Simulation summary

At the r2SCAN meta-GGA level, tetragonal Ba2La2Cu4O9 (P4mm) shows a magnetic moment of 0.00 μB per formula unit.